Calculated properties

Task: estimate the r2SCAN result for Cu₃FeCr₈Se₁₆ [P4̄m2].
Answer: mean Bader basin volume (Cu) 15.0 Å³, mean Bader basin volume (Fe) 13.8 Å³, mean Bader basin volume (Cr) 10.6 Å³ and mean Bader basin volume (Se) 26.3 Å³

Task: estimate the r2SCAN result for Y2IrSi2 [P4/mbm].
Answer: mean Bader basin volume (Y) 15.1 Å³, mean Bader basin volume (Ir) 26.7 Å³ and mean Bader basin volume (Si) 18.8 Å³

Q: What does r2SCAN give for La₃Rh₂Pt₂Ge₄ [Immm]?
A: The mean Bader basin volume (La) is 21.2 Å³, the mean Bader basin volume (Rh) is 19.3 Å³, the mean Bader basin volume (Pt) is 26.1 Å³ and the mean Bader basin volume (Ge) is 18.7 Å³.

Task: estimate the r2SCAN result for CaMoB3 [P21/m].
Answer: mean Bader basin volume (Ca) 12.6 Å³, mean Bader basin volume (Mo) 15.1 Å³ and mean Bader basin volume (B) 10.0 Å³